Computed values

With r2SCAN+D3(BJ), we obtain for a two-dimensional crystal of SnZnS2 (Cm) (3-layer) a cleavage energy of 0.45 J m⁻².